First-principles data

SevenNet-l3i5 (machine-learned potential) predicts that Nb substituting for Mo in MoN (space group P3m1) (1 in 18) has a substitution energy of -1.43 eV.
r²SCAN predicts that As replacing N (site 2 of 2) in wurtzite-derived ZnSiN2 (1/16 substitution) has a substitution energy of 4.13 eV.
r²SCAN predicts that Sc replacing Ti in TiTa2W5 (space group I4/mmm, No. 139) (1/4 substitution) has a substitution energy of 1.34 eV.
r²SCAN predicts that Sc replacing Ti in ordered inverse spinel Zn2TiO4 (1/4 substitution) has a substitution energy of 1.48 eV.
SG4 gives Sn substituting for In (site 2 of 2) in Au15AgIn4 (space group P4/mmm) (1 in 8) (remark: doubtful: it includes the strain energy of another functional's geometry) a substitution energy of 0.27 eV.
r2SCAN+D3(BJ) predicts that Pt substituting for Nb in 2H-NbSe2 (space group P63/mmc) (1 in 8) has a substitution energy of 2.08 eV.
BEEF-vdW gives Ga replacing Si (site 1 of 3) in ZrTi2Pt3Si3 (space group P3m1, No. 156) (1/12 substitution) a substitution energy of 0.74 eV.
MACE-MPA-0+D3(BJ) (machine-learned potential) gives Pt replacing Li (site 3 of 3) in Li3TaO4 (space group P2/c, No. 13) (1/12 substitution) a substitution energy of 7.02 eV.
r²SCAN predicts that Pt replacing Ti in B2 TiCo (1/16 substitution) has a substitution energy of 0.07 eV.
MACE-MPA-0 (machine-learned potential) gives Sb replacing As in CuAl3As2Se2 (space group P-4m2, No. 115) (1/8 substitution) a substitution energy of 0.95 eV.
PET-MAD-S 1.6 (machine-learned potential) predicts that Au replacing In in TiAl3-type Pd3In (space group I4/mmm, No. 139) (1/8 substitution) has a substitution energy of 1.68 eV.
HSE06 predicts that Hg replacing Zn in chalcopyrite ZnSiAs2 (space group I-42d, No. 122) (1/16 substitution) has a substitution energy of 0.95 eV.
optB88-vdW predicts that Sb replacing Pt (site 4 of 4) in Pt4SSe7 (space group P3m1, No. 156) (1/12 substitution) (remark: doubtful: it includes the strain energy of another functional's geometry) has a substitution energy of 0.93 eV.
PBEsol gives Zn replacing Pt (next to 6 Y) in Y6Pt13Ga4 (space group Im-3m, No. 229) (1/26 substitution) a substitution energy of 2.28 eV.
PET-MAD-S 1.6 (machine-learned potential) gives B replacing C in Zr3AlC2 MAX phase (space group P6_3/mmc, No. 194) (1/16 substitution) a substitution energy of 1.37 eV.
PBEsol predicts that Sb replacing Ti in TiS2 (space group I4_1/amd, No. 141) (1/8 substitution) has a substitution energy of 3.67 eV.
r2SCAN+D3(BJ) gives As replacing S (site 3 of 4) in W2MoVS8 (space group Imm2, No. 44) (1/16 substitution) a substitution energy of 2.30 eV.
HSE06 gives H replacing O (site 1 of 2) in SiO2 (space group P6_322, No. 182) (1/24 substitution) a substitution energy of 7.00 eV.
PBEsol predicts that Ga substituting for Zn in HfCu4Zn4 (space group I4/mmm) (1 in 12) has a substitution energy of -0.19 eV.
GAM gives Sb replacing As (8-fold site) in Ca6As3O2 (space group Fmmm, No. 69) (1/9 substitution) (remark: doubtful: it includes the strain energy of another functional's geometry) a substitution energy of 0.64 eV.
LDA gives Bi replacing Mg in MgTe (space group R-3m, No. 166) (1/14 substitution) (remark: doubtful: it includes the strain energy of another functional's geometry) a substitution energy of 2.63 eV.
r²SCAN gives Mn replacing Ir in Sr2CaLaIr (space group P4/mmm, No. 123) (1/6 substitution) a substitution energy of 2.26 eV.
vdW-DF-cx predicts that P replacing N in Sr4CaB3N6 (space group Im-3m, No. 229) (1/12 substitution) (remark: doubtful: it includes the strain energy of another functional's geometry) has a substitution energy of 2.33 eV.
LDA predicts that W replacing Zn in ZnTe (1/16 substitution) (remark: doubtful: it includes the strain energy of another functional's geometry) has a substitution energy of 5.14 eV.